Computed values

| Crystal | Space group | Theory | Remark | Result | lab value |
|---|---|---|---|---|---|
| Ti2PBi | P63/mmc | r2SCAN meta-GGA | - | density 7.411 g/cm³; mean distance to the nearest neighbour 2.565 Å; lattice constant a 3.677 Å; lattice constant c 12.85 Å; mean distance from the Bi site to its 6 nearest neighbours 2.908 Å | - |
| rhombohedral GaGeSe | #166 | r²SCAN+D4 | - | density 5.07 g/cm³ | - |
| tetragonal YCuSb$_{2}$ | #129 | r2SCAN meta-GGA | - | density 7.19 g/cm³ | - |
| NaAlH4 | I41/a | r2SCAN meta-GGA | - | density 1.32 g/cm³; energy above competing phases -14 meV/atom; cohesive energy 2.54 eV/atom | density 1.28 g/cm³ (tetragonal) |
| orthorhombic Mn$_{2}$P (dimanganese phosphide) | #62 | r2SCAN meta-GGA | - | density 6.50 g/cm³; energy above competing phases -52 meV/atom; cohesive energy 3.83 eV/atom; states at Fermi level 0.25 per eV per atom | Mn2P (P-62m): density 6.33 g/cm³ |
| orthorhombic BaPdC$_{8}$ | #25 | r²SCAN+rVV10 | - | density 4.77 g/cm³; energy above competing phases 114 meV/atom; cohesive energy 6.88 eV/atom; states at Fermi level 0.16 per eV per atom | - |
| monoclinic Ge$_{2}$SeS | #11 | r²SCAN+rVV10 | - | density 4.76 g/cm³; energy above competing phases 30 meV/atom; cohesive energy 3.72 eV/atom | - |
| amorphous As24Sb7Se69 | - | r²SCAN+rVV10 | a learned potential made the glass | density 4.53 g/cm³ | - |
| monoclinic Zr$_{3}$(P$_{2}$S$_{6}$)$_{2}$S$_{2}$ | #12 | r²SCAN+rVV10 | - | density 2.79 g/cm³; energy above competing phases 114 meV/atom; cohesive energy 4.41 eV/atom | - |
| BaCu3O4 | Cmmm | r2SCAN meta-GGA | - | density 5.45 g/cm³; energy above competing phases 11 meV/atom; cohesive energy 4.44 eV/atom | - |
| orthorhombic TiW | #65 | r2SCAN meta-GGA | - | density 12.02 g/cm³; energy above competing phases 68 meV/atom; cohesive energy 6.31 eV/atom | - |
| rhombohedral ScNbC$_{2}$ | #166 | r2SCAN meta-GGA | - | density 5.71 g/cm³; energy above competing phases -39 meV/atom; cohesive energy 7.17 eV/atom; states at Fermi level 0.13 per eV per atom | - |
| tetragonal NbMo$_{4}$ | #139 | r2SCAN meta-GGA | - | density 9.84 g/cm³; energy above competing phases 0 meV/atom; cohesive energy 5.85 eV/atom; states at Fermi level 0.46 per eV per atom | - |
| HgZn2S3 | Fdd2 | r²SCAN+rVV10 | - | density 5.59 g/cm³; energy above competing phases 22 meV/atom; cohesive energy 2.93 eV/atom | - |
| monoclinic La$_{10}$PN | #10 | DFT (PBEsol) | - | density 6.247 g/cm³; mean distance to the nearest neighbour 3.081 Å; lattice constant a 6.561 Å; lattice constant b 3.726 Å; lattice constant c 15.74 Å; β of the conventional cell 97.97 ° | - |
| monoclinic WVSiGe$_{3}$ | #5 | r2SCAN meta-GGA | - | density 9.152 g/cm³; mean distance to the nearest neighbour 2.526 Å; lattice constant a 4.714 Å; lattice constant b 8.647 Å; lattice constant c 4.882 Å; β of the conventional cell 118.8 ° | - |
| Nb3W5 | P4/mmm | r2SCAN meta-GGA | - | density 14.98 g/cm³; mean distance to the nearest neighbour 2.762 Å; lattice constant a 3.207 Å; lattice constant c 12.91 Å; mean distance from the Nb site to its 8 nearest neighbours 2.800 Å | - |
| amorphous Sb$_{0.41}$Te$_{0.31}$Se$_{0.28}$ | - | r²SCAN+rVV10 | a learned potential made the glass | density 5.615 g/cm³; Young's modulus 22.373 GPa; mean coordination 2.657; mean bond length 2.788 Å; formation energy -0.092 eV/atom | - |
| orthorhombic ZnAl$_{3}$SiN$_{5}$ | #17 | r2SCAN meta-GGA | - | density 3.93 g/cm³; energy above competing phases 26 meV/atom; cohesive energy 5.42 eV/atom | - |
| Mo3Zn2N | P4132 | r2SCAN meta-GGA | - | density 9.26 g/cm³; energy above competing phases 33 meV/atom; cohesive energy 4.31 eV/atom; states at Fermi level 0.54 per eV per atom | - |
| orthorhombic Ti$_{4}$MnIn$_{2}$Ga | #47 | r2SCAN meta-GGA | - | density 6.46 g/cm³; energy above competing phases 56 meV/atom; cohesive energy 3.98 eV/atom; states at Fermi level 0.71 per eV per atom | - |
| PdSbSe | P213 | r2SCAN meta-GGA | - | density 7.82 g/cm³; energy above competing phases -71 meV/atom; cohesive energy 3.49 eV/atom; states at Fermi level 0.42 per eV per atom | density 8.09 g/cm³ (milotaite, calculated from X-ray cell) |
| hexagonal Hf$_{2}$GaN | #194 | r2SCAN meta-GGA | - | density 11.90 g/cm³; mean distance to the nearest neighbour 2.398 Å; lattice constant a 3.205 Å; lattice constant c 13.83 Å; mean distance from the Ga site to its 12 nearest neighbours 3.038 Å | - |
| amorphous Cu$_{0.58}$Mo$_{0.42}$ | - | r2SCAN meta-GGA | a learned potential made the glass | density 9.408 g/cm³; mean coordination 12.473; mean bond length 2.688 Å; formation energy 0.279 eV/atom | - |